Th3P4-type La<sub>3</sub>Se<sub>4</sub> | PBEsol | volume of the conventional unit cell (28 atoms): 716.2 Å³ | volume per atom: 25.58 Å³
orthorhombic MgWO<sub>4</sub> (magnesium tungstate) [Cmmm] | r²SCAN | cell volume V (Z = 2): 132.7 Å³
IrNiSi2 [Pmn21] | PBEsol | unit-cell volume (8 atoms): 105.2 Å³
tetragonal BaTeSe<sub>2</sub> [P-42<sub>1</sub>m] | r2SCAN+rVV10 | unit-cell volume: 236.5 Å³ | number of atoms in the cell: 8